With r2SCAN, we obtain for nitrogen-doped ZnTe with a dopant concentration of 10^17.25 cm⁻³, grown at 1000 °C with anion share 0.25 and a hydrogen partial pressure of 10^0 bar a log10 of the holes per cm³ of 18.17, a log10 of the solubility per cm³ of 18.66 and a supersaturation of -0.428 eV.